First-principles data

Formula & Symmetry & Theory & Result \\
\hline
F$_8$PaRb$_2$Tl & #119 & r²SCAN & distance between the nearest protactinium and fluorine atoms 2.22 angstrom; distance between the nearest rubidium and fluorine atoms 2.83 angstrom; distance between the nearest thallium and fluorine atoms 2.83 angstrom \\
Sr6PdN & C2/m & r²SCAN+rVV10 & distance between the nearest strontium and nitrogen atoms 2.63 angstrom; distance between the nearest strontium and palladium atoms 2.98 angstrom \\
PuRb$_4$Se$_8$U$_3$ & #166 & r²SCAN+rVV10 & distance between the nearest uranium and selenium atoms 2.95 angstrom; distance between the nearest plutonium and selenium atoms 2.97 angstrom; distance between the nearest rubidium and selenium atoms 3.42 angstrom \\
BaBe$_4$Li$_2$O$_6$ & #130 & r²SCAN & distance between the nearest beryllium and oxygen atoms 1.61 angstrom; distance between the nearest lithium and oxygen atoms 1.96 angstrom; distance between the nearest barium and oxygen atoms 2.77 angstrom \\
CdGePt$_5$ & #123 & r²SCAN & distance between the nearest platinum and germanium atoms 2.52 angstrom; distance between the nearest platinum and cadmium atoms 2.80 angstrom \\
BrCl$_3$H$_2$Y$_2$ & #156 & r²SCAN+rVV10 & distance between the nearest yttrium and hydrogen atoms 2.17 angstrom; distance between the nearest yttrium and chlorine atoms 2.78 angstrom; distance between the nearest hydrogen and bromine atoms 2.89 angstrom \\
Li2B6O9F2 & Cc & r²SCAN & distance between the nearest boron and oxygen atoms 1.33 angstrom; distance between the nearest boron and fluorine atoms 1.42 angstrom; distance between the nearest lithium and fluorine atoms 1.86 angstrom \\
Ir$_2$MgMo & #123 & r²SCAN & distance between the nearest molybdenum and iridium atoms 2.69 angstrom; distance between the nearest magnesium and iridium atoms 2.75 angstrom \\
HfZrCu2 & P4/mmm & r²SCAN & distance between the nearest hafnium and copper atoms 2.74 angstrom; distance between the nearest zirconium and copper atoms 2.89 angstrom \\
Cu$_2$Pt$_9$Ti & #123 & r²SCAN & distance between the nearest platinum and copper atoms 2.71 angstrom; shortest Pt–Pt distance 2.74 angstrom; distance between the nearest titanium and platinum atoms 2.74 angstrom \\
CsO$_4$TaTl$_2$ & #44 & r²SCAN & distance between the nearest tantalum and oxygen atoms 1.85 angstrom; distance between the nearest thallium and oxygen atoms 2.42 angstrom; distance between the nearest cesium and oxygen atoms 3.00 angstrom \\
Ag$_2$GaSe$_3$ & #9 & r²SCAN+rVV10 & distance between the nearest gallium and selenium atoms 2.38 angstrom; distance between the nearest silver and selenium atoms 2.56 angstrom \\
C$_{11}$H$_9$Cl$_2$NO$_5$ & #2 & r²SCAN+rVV10 & distance between the nearest hydrogen and oxygen atoms 0.98 angstrom; distance between the nearest hydrogen and nitrogen atoms 1.05 angstrom; distance between the nearest carbon and hydrogen atoms 1.08 angstrom; distance between the nearest carbon and oxygen atoms 1.23 angstrom; shortest C–C distance 1.37 angstrom; distance between the nearest carbon and chlorine atoms 1.73 angstrom \\
BaInPd$_2$Sn & #129 & r²SCAN & distance between the nearest palladium and tin atoms 2.70 angstrom; distance between the nearest palladium and indium atoms 2.78 angstrom; distance between the nearest barium and palladium atoms 3.55 angstrom \\
Cu$_2$GeHgS$_3$Te & #8 & r²SCAN & distance between the nearest germanium and sulfur atoms 2.27 angstrom; distance between the nearest copper and sulfur atoms 2.29 angstrom; distance between the nearest germanium and tellurium atoms 2.57 angstrom; distance between the nearest mercury and sulfur atoms 2.57 angstrom \\
FeB-type PtY & #62 & r²SCAN & distance between the nearest yttrium and platinum atoms 2.88 angstrom \\
Y5Tc2O12 & C2/m & r²SCAN & distance between the nearest technetium and oxygen atoms 1.94 angstrom; distance between the nearest yttrium and oxygen atoms 2.22 angstrom \\
AlAs$_2$Ni$_7$Sn$_2$ & #139 & r²SCAN & distance between the nearest nickel and arsenic atoms 2.30 angstrom; distance between the nearest nickel and aluminum atoms 2.50 angstrom; distance between the nearest nickel and tin atoms 2.57 angstrom \\
B$_6$H$_3$HoO$_{12}$ & #161 & r²SCAN & distance between the nearest hydrogen and oxygen atoms 0.98 angstrom; distance between the nearest boron and oxygen atoms 1.36 angstrom; distance between the nearest holmium and oxygen atoms 2.32 angstrom \\
TiNiCuGa & F-43m & r²SCAN & distance between the nearest nickel and gallium atoms 2.55 angstrom; distance between the nearest titanium and copper atoms 2.55 angstrom; distance between the nearest titanium and nickel atoms 2.55 angstrom \\
PdPt4B & C2/c & r²SCAN & distance between the nearest platinum and boron atoms 2.10 angstrom; distance between the nearest palladium and platinum atoms 2.72 angstrom \\
CoSrY$_3$ & #221 & r²SCAN & distance between the nearest yttrium and cobalt atoms 2.71 angstrom; distance between the nearest strontium and yttrium atoms 3.83 angstrom \\
O$_6$PSc & #14 & r²SCAN & shortest O–O distance 1.20 angstrom; distance between the nearest phosphorus and oxygen atoms 1.53 angstrom; distance between the nearest scandium and oxygen atoms 1.95 angstrom \\
N$_2$OTaY & #62 & r²SCAN & distance between the nearest tantalum and nitrogen atoms 2.05 angstrom; distance between the nearest tantalum and oxygen atoms 2.06 angstrom; distance between the nearest yttrium and oxygen atoms 2.31 angstrom \\